When Hf2ZrPdCu2Al3 (Amm2) is calculated with r2SCAN, the shear modulus is 79.4 GPa, the modulus of elasticity in tension is 201 GPa, the Poisson ratio is 0.27, the crystal density is 8.47 g/cm³, the B is 144 GPa and the Ranganathan–Ostoja-Starzewski anisotropy index is 0.38. When Mo1 Rh7 (Fm-3m) is calculated with r2SCAN, the shear modulus is 165 GPa, the modulus of elasticity in tension is 416 GPa, the Poisson ratio is 0.26, the crystal density is 12.2 g/cm³, the B is 287 GPa and the Ranganathan–Ostoja-Starzewski anisotropy index is 0.30. When Ag1 Au6 Cr1 (P4/mmm) is calculated with r2SCAN, the shear modulus is 25.7 GPa, the modulus of elasticity in tension is 72.6 GPa, the Poisson ratio is 0.41, the crystal density is 16.1 g/cm³, the B is 139 GPa and the Ranganathan–Ostoja-Starzewski anisotropy index is 0.64. When In2 La6 Ni1 Ru1 (R-3) is calculated with r2SCAN, the shear modulus is 11.2 GPa, the modulus of elasticity in tension is 31.1 GPa, the Poisson ratio is 0.39, the crystal density is 6.39 g/cm³, the B is 46.2 GPa and the Ranganathan–Ostoja-Starzewski anisotropy index is 0.49. When As1 Bi2 N1 Sr6 (P2_1/c) is calculated with r²SCAN+rVV10, the shear modulus is 21.3 GPa, the modulus of elasticity in tension is 54.2 GPa, the Poisson ratio is 0.27, the crystal density is 5.18 g/cm³, the B is 39.0 GPa and the Ranganathan–Ostoja-Starzewski anisotropy index is 0.34. We ran r²SCAN+rVV10 on Mn3Cr2Te8 (P-3m1) and found that its shear modulus is 22.1 GPa, its modulus of elasticity in tension is 56.0 GPa, its Poisson ratio is 0.27, its crystal density is 6.31 g/cm³, its B is 39.4 GPa and its Ranganathan–Ostoja-Starzewski anisotropy index is 0.41. We ran r2SCAN on B19 VPt (Pmma) and found that its shear modulus is 120 GPa, its modulus of elasticity in tension is 305 GPa, its Poisson ratio is 0.27, its crystal density is 14.2 g/cm³, its B is 223 GPa and its Ranganathan–Ostoja-Starzewski anisotropy index is 0.39. When I1 O7 V1 Zn2 (Pc) is calculated with r2SCAN, the shear modulus is 32.5 GPa, the modulus of elasticity in tension is 85.6 GPa, the Poisson ratio is 0.32, the crystal density is 4.90 g/cm³, the B is 77.0 GPa and the Ranganathan–Ostoja-Starzewski anisotropy index is 0.34. When Cu1 Pt2 Sc4 (R-3m) is calculated with r2SCAN, the shear modulus is 34.3 GPa, the modulus of elasticity in tension is 93.3 GPa, the Poisson ratio is 0.36, the crystal density is 7.79 g/cm³, the B is 111 GPa and the Ranganathan–Ostoja-Starzewski anisotropy index is 0.19. When C1 Ge2 La3 Y1 (Immm) is calculated with r2SCAN, the shear modulus is 38.9 GPa, the modulus of elasticity in tension is 97.2 GPa, the Poisson ratio is 0.25, the crystal density is 5.71 g/cm³, the B is 64.0 GPa and the Ranganathan–Ostoja-Starzewski anisotropy index is 0.39. We ran r2SCAN on Ca1 La1 O6 Sb1 Sr1 (Pc) and found that its shear modulus is 65.9 GPa, its modulus of elasticity in tension is 169 GPa, its Poisson ratio is 0.29, its crystal density is 5.70 g/cm³, its B is 132 GPa and its Ranganathan–Ostoja-Starzewski anisotropy index is 0.16. We ran r2SCAN on Ge1 Hf8 Si7 (P-1) and found that its shear modulus is 99 GPa and its modulus of elasticity in tension is 246 GPa. When Ba1 F2 O5 Te1 W1 (P2_1/c) is calculated with r²SCAN+rVV10, the shear modulus is 24 GPa and the modulus of elasticity in tension is 62 GPa. We ran r2SCAN on Be2 La2 O5 (C2/c) and found that its shear modulus is 82 GPa and its modulus of elasticity in tension is 210 GPa. When Ba2 Be1 P2 (Ibam) is calculated with r²SCAN+rVV10, the shear modulus is 23.6 GPa, the modulus of elasticity in tension is 60.1 GPa, the Poisson ratio is 0.27, the crystal density is 4.34 g/cm³, the B is 44.3 GPa and the Ranganathan–Ostoja-Starzewski anisotropy index is 0.84. We ran r2SCAN on Cu3Au4Zn2 (C2/m) and found that its shear modulus is 37.6 GPa, its modulus of elasticity in tension is 104 GPa, its Poisson ratio is 0.38, its crystal density is 13.9 g/cm³, its B is 148 GPa and its Ranganathan–Ostoja-Starzewski anisotropy index is 1.1.